r²SCAN run on AuCa₂Si₃Zn₄ (space group #115), neutral Au-site vacancy, Au-rich finished: formation energy = 1.18 eV